DFT results

| compound | space group | system | method | remark | result |
|---|---|---|---|---|---|
| orthorhombic Sn3NiY | Pbcm | - | r2SCAN meta-GGA | - | field gradient Vzz (Y) 1.78 ×10²¹ V/m²; field gradient's asymmetry (Y) 0.92; field gradient Vzz (Ni) 1.31 ×10²¹ V/m²; field gradient's asymmetry (Ni) 0.77; quadrupole coupling size (Ni) 5.14 MHz; highest NQR line (Ni) 2.82 MHz |
| trigonal Ta2Li2O3F6 | P3121 | - | r2SCAN + SOC | - | valence spin splitting 0.00 meV; conduction spin splitting 13 meV |
| tetragonal Ga2ZnS4 | P-42m | antisite Zn on the Ga sublattice, in the growth environment that most promotes this defect | r2SCAN with HSE06 band edges | further charges may be stable | formation energy with Fermi level at valence band top (charge 0) 1.22 eV; formation energy with Fermi level at valence band top (charge -1) 1.95 eV |
| Li15MgCd4 | P4/mmm | - | r2SCAN meta-GGA | - | plasma frequency 6.05 eV; rms Fermi velocity 9.31 ×10⁵ m/s; resistivity times mean free path 12.9 ×10⁻¹⁶ Ω m²; lowest plasma frequency 5.83 eV; highest plasma frequency 6.15 eV; resistivity times mean free path along best axis 12.4 ×10⁻¹⁶ Ω m² |
| orthorhombic IrAsS | Pca21 | holes | r2SCAN + SOC | - | Seebeck coefficient at 600 K (doping 1e+18 per cm³) 757 μV/K; Seebeck coefficient at 600 K (doping 1e+19 per cm³) 559 μV/K; Seebeck coefficient at 600 K (doping 1e+20 per cm³) 362 μV/K; Seebeck coefficient at 600 K (doping 1e+21 per cm³) 179 μV/K |
| o-HfO2 | Pca21 | F dopant on an O site paired with an O vacancy | HSE06 hybrid DFT | - | binding energy (positive if they attract) (F_O(+1) + v_O(+2) → F_O–v_O(+3)) -0.27 eV; binding energy (positive if they attract) (F_O(+1) + v_O(+1) → F_O–v_O(+2)) -0.16 eV; binding energy (positive if they attract) (F_O(+1) + v_O(0) → F_O–v_O(+1)) -0.01 eV; binding energy (positive if they attract) (F_O(+1) + v_O(-1) → F_O–v_O(0)) 0.24 eV; binding energy (positive if they attract) (F_O(+1) + v_O(-2) → F_O–v_O(-1)) 0.47 eV; binding energy (positive if they attract) (F_O(-1) + v_O(-2) → F_O–v_O(-3)) 0.85 eV |
| monoclinic AuAc4S7 | C2/m | - | r2SCAN+rVV10 | - | daylight through a 10 nm film 83 %; width of hyperbolic range 1.05 eV; mean interband ε2 from 800 to 2500 nm 0.01 |
| La2FeCrO6 | P21/c | - | r2SCAN+U shifted to the HSE06 gap | - | refractive index at 589 nm (perpendicular to the ab plane) 2.30; refractive index at 589 nm (along b) 2.30; refractive index at 589 nm (along a) 2.32 |